Calculated properties

N5 Sc1 Ti4 (C2/m) was studied in DFT (r2SCAN), where its unit cell volume (20 atoms) equals 196.0 Å³.

atokite (Pd$_3$Sn) was studied in vdW-DF2, where its volume of the conventional unit cell equals 73.25 Å³ and its number of formula units Z equals 1.

Within DFT (PBEsol), Al3 Cu1 (Pm$\bar{3}$m) is found to have a volume of the unit cell of 59.03 Å³ and a number of atoms in the cell of 4.

Cd1 Hg1 Se1 Te1 (P3m1) was studied in DFT (PBEsol), where its volume of the unit cell equals 126.3 Å³, its number of atoms in the cell equals 4 and its volume per atom equals 31.57 Å³.

Within DFT (r2SCAN), silinaite (NaLiSi$_2$O$_5$·2H$_2$O) is found to have a unit cell volume (60 atoms) of 593.4 Å³.

Within DFT (r2SCAN), Cd2 Sr2 Zn1 (Immm) is found to have a unit cell volume (Z = 2) of 297.5 Å³ and a volume per atom of 29.75 Å³.

F4 Fe1 Nb1 O2 (P2$_1$/c) was studied in r2SCAN+U+rVV10, where its conventional cell volume equals 422.7 Å³ and its number of atoms in the cell equals 32.

Within rev-vdW-DF2, K6 O2 S1 (P$\bar{3}$1m) is found to have a unit cell volume of 276.1 Å³ and a number of formula units Z of 1.

Within hybrid DFT (HSE06), Al2 As1 Ga3 N4 (R3m) is found to have a volume of the conventional unit cell (hexagonal axes) of 407.2 Å³, a number of atoms in the cell of 30 and a volume per atom of 13.57 Å³.

Within DFT (PBEsol), Lu3 O1 (P6$_3$22) is found to have a cell volume (Z = 2) of 162.2 Å³.

Within r2SCAN+D3(BJ)-ATM, CaCu2Al (P63/mmc) is found to have a conventional cell volume (Z = 2) of 150.8 Å³.

Within MACE-MPA-0 (machine-learned potential), C2 Mn1 Nb1 (P6$_3$/mmc) is found to have a unit cell volume (8 atoms) of 78.84 Å³.

Al1 In1 N2 (Cm) was studied in DFT (PBEsol), where its volume of the unit cell equals 251.4 Å³ and its number of formula units Z equals 6.

Within SCAN+rVV10, Zr3C2 (R-3c) is found to have a volume of the conventional unit cell (hexagonal axes, Z = 6) of 461.5 Å³ and a volume per atom of 15.38 Å³.

Fe2Co3Ni3 (P-4m2) was studied in MACE-MPA-0 (machine-learned potential), where its unit cell volume equals 90.01 Å³ and its number of atoms in the cell equals 8.

Within DFT (r2SCAN), Au2 Mg1 S2 (P4$_1$2$_1$2) is found to have a cell volume V of 462.0 Å³ and a number of atoms in the cell of 20.

Within SevenNet-0 (machine-learned potential), rhombohedral bismuth (R$\bar{3}$m) is found to have a unit cell volume (hexagonal axes, 6 atoms) of 215.5 Å³.

Within DFT (r2SCAN), Ga2 Mg1 Pd1 (Cmcm) is found to have a unit cell volume (Z = 4) of 270.6 Å³.

ordered InP$_{0.5}$Sb$_{0.5}$ (P$\bar{4}$m2) was studied in PET-MAD-S 1.6+D3(BJ) (machine-learned potential), where its unit cell volume (4 atoms) equals 118.3 Å³.

Co1 Nb3 (Fm$\bar{3}$m) was studied in mBEEF, where its cell volume V (16 atoms) equals 248.8 Å³.

F8 Mg1 Y2 (C2/m) was studied in hybrid DFT (HSE06), where its unit cell volume equals 287.2 Å³ and its number of formula units Z equals 2.

Within DFT (PBEsol), Se4 V3 (C2/m) (remark: not the ground state) is found to have a unit cell volume of 238.8 Å³, a number of atoms in the cell of 14 and a volume per atom of 17.06 Å³.

Within r2SCAN+D3(BJ), Ba4 Bi1 O8 Sb1 (Cmmm) is found to have a unit cell volume (Z = 2) of 490.4 Å³.

Within DFT (r2SCAN), Pd6GeSi2 (P-62m) is found to have a cell volume V (Z = 1) of 130.2 Å³.

Mg1 O6 Zn5 (R3) was studied in SevenNet-0 (machine-learned potential), where its volume of the unit cell (hexagonal axes) equals 445.7 Å³ and its number of formula units Z equals 3.

Within MACE-MPA-0 (machine-learned potential), As2 Mn1 Y6 (P$\bar{6}$2m) is found to have a unit-cell volume (Z = 1) of 222.8 Å³.

O7 P2 V1 Zn1 (P2$_1$/c) was studied in r2SCAN+U, where its unit cell volume (Z = 4) equals 494.1 Å³.

Within DFT (r2SCAN), Zr2MoPt (Fm-3m) is found to have a unit-cell volume of 292.6 Å³ and a number of atoms in the cell of 16.

Within DFT (PBE), Ca1 Mn9 Si2 (I4$_1$/amd) is found to have a unit-cell volume (Z = 4) of 607.2 Å³.

Within r2SCANh, Nowotny–Juza lithium zinc nitride is found to have a unit cell volume (12 atoms) of 114.2 Å³.

Ge2O (P-3m1) was studied in DFT (r2SCAN) (remark: doubtful: it relaxed to a cell whose proportions differ from the given one's by over 8%), where its conventional cell volume equals 44.94 Å³ and its number of formula units Z equals 1.

Within hybrid DFT (HSE06), Cd1 Mg3 O4 (Pmm2) is found to have a cell volume of 102.9 Å³, a number of formula units Z of 1 and a volume per atom of 12.86 Å³.